First-principles data

When SnGa4S7 (space group Pc, No. 7) is calculated with DFT (PBEsol), the conventional cell volume is 554.0 Å³ and the number of atoms in the cell is 24.
We ran SCAN on uranium diarsenide (space group P4/nmm, No. 129) and found that its conventional cell volume is 123.8 Å³, its number of formula units Z is 2 and its volume per atom is 20.63 Å³.
We ran r2SCAN meta-GGA on IrPdIn2 (space group Fm-3m, No. 225) and found that its conventional cell volume (16 atoms) is 274.1 Å³ and its volume per atom is 17.13 Å³.
We ran DFT-LDA on GaAlO3 (space group R32, No. 155) and found that its conventional cell volume (hexagonal axes) is 267.6 Å³ and its number of atoms in the cell is 30.
When Ti10O13 (space group C2/m, No. 12) is calculated with r2SCAN meta-GGA, the conventional cell volume (46 atoms) is 464.6 Å³ and the volume per atom is 10.10 Å³.
We ran DFT (PBEsol) on Ti2P2TeSe (space group Imm2, No. 44) and found that its conventional cell volume is 205.7 Å³ and its number of formula units Z is 2.
We ran r2SCAN meta-GGA on LuSeO3Cl (space group Pnma, No. 62) and found that its conventional cell volume is 426.3 Å³ and its number of formula units Z is 4.
When WC-type vanadium(III) nitride (space group P-6m2, No. 187) is calculated with GFN1-xTB (tight binding), the conventional cell volume (2 atoms) is 15.61 Å³.